ZnSrF$_4$ [P2$_1$/c]
functional: r2SCAN shifted to the HSE06 gap
lowest photon energy with direct absorption coefficient α$_{dir}$ ≥ 1 μm⁻¹: 8.15 eV
theoretical absorption edge offset above E$_g$: 1.19 eV
lowest photon energy with direct absorption coefficient α$_{dir}$ ≥ 10 μm⁻¹: 8.64 eV
direct absorption coefficient at 589 nm: 0.00 per μm
limiting efficiency of a 0.5-micrometre-thick solar cell based on the direct absorption spectrum: 0.0 %

Rb$_3$Cs$_2$F$_5$ [C2/m]
functional: HSE
theoretical electronic band gap: 7.2 eV

CuLaF$_6$ [R$\bar{3}$]
functional: r²SCAN
remark: without LO-TO splitting
maximum zone-center phonon frequency (no LO-TO splitting): 545 cm⁻¹

V$_2$Ti$_4$LaSr$_4$NaN$_{12}$ [P4mm], double counting: fixed, bands: pbesol, kelvin: 600
functional: PBEsol+DMFT at 600 K with a fixed double counting
spectral weight on magnetic ions normalised to the total at the poorer edge of the DMFT energy gap, assigned 0 if there is no gap or a broad band sets it: 0.00 %